At the SevenNet-0+D3(BJ) (machine-learned potential) level, LiYOSe (space group R3m, No. 160) (remark: doubtful: it relaxed to a cell whose proportions differ from the given one's by over 8%) shows a volume of the unit cell (hexagonal axes, Z = 3) of 197.5 Å³. According to DFT-r2SCAN, BaLaPt7 (space group R-3m, No. 166) has a volume of the unit cell (hexagonal axes) of 1056 Å³, a number of formula units Z of 6 and a volume per atom of 19.55 Å³.